First-principles data

- C11H9ClN2O4 [P-1, triclinic]: r2SCAN+rVV10 volume of the conventional unit cell (54 atoms) 538.4 Å³
- K2AcUSe4 [P2/m, monoclinic]: r2SCAN+rVV10 unit-cell volume 257.5 Å³, number of formula units Z 1
- NaRaIrH6 [F-43m, cubic]: HSE06 hybrid DFT cell volume V (Z = 4) 505.2 Å³
- Y3PdIn2Al3 [P-62m, hexagonal]: SCAN unit cell volume 194.7 Å³, number of atoms in the cell 9